DFT results

ScPt₅Bi₂ [I4/mmm, No. 139]
functional: DFT-r2SCAN
unit cell volume (16 atoms): 340.0 Å³

Cd₂ZnS₃ [P3m1, No. 156]
functional: DFT-PBE
unit cell volume (6 atoms): 143.6 Å³
volume per atom: 23.93 Å³

LuSc₃In₂F₁₄ [Imm2, No. 44]
functional: SevenNet-0 (machine-learned potential)
unit cell volume (Z = 2): 615.7 Å³

ScCu₂Zn [P4/mmm, No. 123]
functional: DFT-r2SCAN
unit cell volume (4 atoms): 58.68 Å³